Computed values

- orthorhombic Fe3(BO3)2 (#58): r2SCAN+U total spin moment 0.00 μB per formula unit
- tetragonal PrPd2Ag7 (#123): r2SCAN (remark: 4f moments left out) total spin moment 0.00 μB per formula unit
- trigonal Ti2PdBi (#164): r2SCAN+rVV10 total spin moment 0.00 μB per formula unit
- TlPO3 (P-421c): HSE06 total spin moment 0.00 μB per formula unit
- cubic Y12Al3O5 (#230): r2SCAN (remark: the magnetic order is undecided) total spin moment 2.4 μB per formula unit
- V4Mo3Al (R3m): r2SCAN (remark: the magnetic order is undecided) total spin moment 0.66 μB per formula unit
- monoclinic Hf4VCr2N7 (#12): PBEsol (remark: doubtful; another spin order may be lower) total spin moment 6.75 μB per formula unit
- rhombohedral LaAuO2 (#166): HSE06 total spin moment 0.00 μB per formula unit
- Li4Ta2O7 (P4mm): r2SCAN total spin moment 0.00 μB per formula unit
- monoclinic vanadium dioxide (#12): r2SCAN total spin moment 1.00 μB per formula unit
- Sr2CrAlO5 (Ima2): PBE+U total spin moment 0.00 μB per formula unit
- willemite-II silicon nitride (#220): r2SCAN total spin moment 0.00 μB per formula unit
- orthorhombic Ca2Pd2Si (#43): r2SCAN total spin moment 0.00 μB per formula unit
- rhombohedral Ta2CBi2S2 (#166): vdW-DF3-opt2 total spin moment 0.00 μB per formula unit
- tetragonal La6InGa (#123): r2SCAN+rVV10 (remark: the magnetic order is undecided) total spin moment 0.91 μB per formula unit
- trigonal Re2Sn2S7Se (#156): LDA (remark: another spin order may be lower) total spin moment 1.44 μB per formula unit